Simulation summary

Q: What does DFT (r2SCAN) give for InHfTi₂ (Cmmm)?
A: The unit cell volume is 155.4 Å³ and the number of atoms in the cell is 8.

Q: What does DFT (r2SCAN) give for AlMnB₄ (P6/mmm)?
A: The unit cell volume is 50.16 Å³ and the number of atoms in the cell is 6.

Task: estimate the DFT (r2SCAN) result for rhombohedral TaAgO₃ (R3c).
Answer: unit cell volume (hexagonal axes) 363.6 Å³ and number of atoms in the cell 30

Task: estimate the DFT (PBEsol) result for YScS2 (P4/mmm).
Answer: unit cell volume 75.57 Å³ and number of atoms in the cell 4

Task: estimate the PET-MAD-S 1.6 (machine-learned potential) result for Al₂AuCuS₄ (I4̄).
Answer: unit cell volume (Z = 2) 313.2 Å³ and volume per atom 19.58 Å³

Q: What does DFT (PBEsol) give for Be3CdS3Se (R3m)?
A: The unit cell volume (hexagonal axes) is 409.9 Å³, the number of formula units Z is 3 and the volume per atom is 17.08 Å³.

Task: estimate the PET-OMAD-S (machine-learned potential) result for GaIn₃P₂As₂ (R3m).
Answer: unit cell volume (hexagonal axes) 610.7 Å³ and number of atoms in the cell 24

Q: What does DFT (r2SCAN) give for ordered CdSe₀.₈Te₀.₂ (R3̄m)?
A: The unit cell volume (hexagonal axes) is 719.0 Å³ and the number of atoms in the cell is 30.

Q: What does PET-OMat-S (machine-learned potential) give for Sc2RuLi (Fm-3m)?
A: The unit cell volume (16 atoms) is 279.2 Å³ and the volume per atom is 17.45 Å³.

Task: estimate the PET-MAD-S 1.6 (machine-learned potential) result for ZnSn₂MgTe₄ (P2/m).
Answer: unit cell volume 228.2 Å³ and number of atoms in the cell 8

Task: estimate the hybrid DFT (HSE06) result for YSO (Cmce).
Answer: unit cell volume 395.6 Å³, number of formula units Z 8 and volume per atom 16.48 Å³

Q: What does DFT (PBEsol) give for AlAg (P3̄m1)?
A: The unit cell volume (4 atoms) is 65.27 Å³.

Q: What does DFT (r2SCAN) give for Ag₄O₃ (I4₁/amd)?
A: The unit cell volume (28 atoms) is 452.0 Å³.

Task: estimate the DFT (r2SCAN) result for WO3 (Pm-3m).
Answer: unit cell volume (Z = 1) 55.16 Å³ and volume per atom 13.79 Å³

Task: estimate the DFT (r2SCAN) result for RuSeS (P2₁3).
Answer: unit cell volume 195.5 Å³ and number of formula units Z 4

Q: What does rev-vdW-DF2 give for Tl4AgBr3I2 (C2/m)?
A: The unit cell volume is 731.7 Å³ and the number of formula units Z is 2.

Q: What does DFT (PBE) give for CeNaSi₂N₄ (I4̄)?
A: The unit cell volume (Z = 2) is 199.0 Å³.

Task: estimate the r2SCAN+rVV10 result for WCs₂O₄ (Fmm2).
Answer: unit cell volume (Z = 4) 631.4 Å³

Q: What does DFT (r2SCAN) give for Ir₂LaSiGe (I2₁2₁2₁)?
A: The unit cell volume (40 atoms) is 726.9 Å³.

Q: What does DFT (r2SCAN) give for wurtzite-stannite CdLi₂GeS₄?
A: The unit cell volume is 341.1 Å³ and the number of formula units Z is 2.

Q: What does DFT (r2SCAN) give for Zr₅C₃As₂ (R3̄m)?
A: The unit cell volume (hexagonal axes, 30 atoms) is 473.4 Å³ and the volume per atom is 15.78 Å³.

Q: What does DFT (r2SCAN) give for Na2GeOS2 (Cmc21)?
A: The unit cell volume is 499.7 Å³ and the number of atoms in the cell is 24.

Q: What does DFT (PBEsol) give for Ge2BiSbTe5 (Cm)?
A: The unit cell volume is 551.9 Å³ and the number of atoms in the cell is 18.

Q: What does hybrid DFT (HSE06) give for ordered Sn₁.₅Si₁.₅N₄ (Cc)?
A: The unit cell volume is 743.8 Å³ and the number of atoms in the cell is 56.